Calculated properties

Calculations on MgPt₃O₆ in Cmmm (T = 600 K) with DFT-r2SCAN yield a single-grain lattice thermal conductivity κ_l (a axis, 100 nm grain) of 7.5 W/m·K, a lattice thermal conductivity along the b axis within a single 100 nm grain of 6.3 W/m·K and a κ_L along c in a single 100 nm grain of 10 W/m·K.
Calculations on YP3O9 in Cc with DFT-r2SCAN yield a max. phonon frequency of 1327 1/cm, a frequency of the uppermost LO branch as q → 0 of 1327 1/cm, an average phonon frequency ⟨ω⟩ of 524 1/cm, a θ_D (from mean phonon frequency) of 1006 K, a maximum phonon gap of 152 1/cm and a ZPE of 97.5 meV per atom.
Calculations on LaMg₂Bi₂ in P3̄m1 with r2SCAN+rVV10 yield a Bi 6p orbital occupancy per atom of 4.4 and a DOS-weighted average of E − E_F over occupied Bi 6p states of -3.36 eV.
With r2SCAN+U, we obtain for KZn2UCl8 in R-3 a m_e* (DOS) of 3.5 m0, an effective density of states at the conduction band edge at 300 K of 1.7e+20 cm⁻³, a gap to the next-higher conduction band in the same spin channel of 0.03 eV, an opposite-spin CB edge relative to the overall CB minimum of 0.41 eV, a density of states effective mass of holes of 29 m0 and a valence band effective density of states N_v at 300 K of 3.9e+21 cm⁻³.